Q: What does r²SCAN give for Y2Ag2Zn (P4/mbm)?
A: The elastic constant (C11) is 81.2 GPa, the elastic constant (C12) is 63.5 GPa, the elastic constant (C13) is 61.8 GPa, the elastic constant (C33) is 93.4 GPa, the elastic constant (C44) is 12.6 GPa and the elastic constant (C66) is 21.0 GPa.

Q: What does r²SCAN give for CaHfGe2 (Pmmn)?
A: The formation energy is -0.6 eV/atom.

Task: estimate the r²SCAN result for Y3Au2Ga (P4/mmm).
Answer: states at the Fermi level per eV per atom of its element (Y 4d) 0.69, states at the Fermi level per eV per atom of its element (Au 5d) 0.078, states at the Fermi level per eV per atom of its element (Ga 4s) 0.041 and states at the Fermi level per eV per atom of its element (Ga 4p) 0.28

Task: estimate the r²SCAN result for Ta3Rh2Pt3 (Immm).
Answer: mean Bader charge (Ta) 1.39 e, mean Bader charge (Rh) -0.51 e and mean Bader charge (Pt) -1.05 e

Q: What does r²SCAN give for ordered Sr0.5Ca0.5TiN2 (P4mm)?
A: The mean phonon frequency (Sr) is 141 cm-1, the mean phonon frequency (Ca) is 164 cm-1, the mean phonon frequency (Ti) is 349 cm-1 and the mean phonon frequency (N) is 464 cm-1.

Q: What does r2SCAN shifted to the HSE06 gap give for K3Ta2AsS11 (Cc)?
A: The onset of direct absorption at 1 per μm is 2.86 eV, the theoretical onset above band gap is 0.08 eV, the onset of direct absorption at 10 per μm is 2.93 eV, the direct absorption at 589 nm is 0.00 per μm and the efficiency of an ideal solar cell 0.5 μm thick by direct absorption is 6.1 %.

Q: What does HSE give for the complex formed by a C dopant on an O site and a H interstitial defect in monoclinic zirconia (remark: C_O–H_i(+5) may not be converged)?
A: The metastable transition level above valence band (+6/+5) is 1.35 eV, the metastable transition level below conduction band (+6/+5) is 3.86 eV, the metastable transition level above valence band (+5/+4) is 2.77 eV and the metastable transition level below conduction band (+5/+4) is 2.44 eV.

Q: What does r²SCAN give for Sc4SiSe3 (I4/mmm)?
A: The states at the Fermi level per eV per atom of its element (Sc 3d) is 0.71, the states at the Fermi level per eV per atom of its element (Si 3p) is 0.10 and the states at the Fermi level per eV per atom of its element (Se 4p) is 0.053.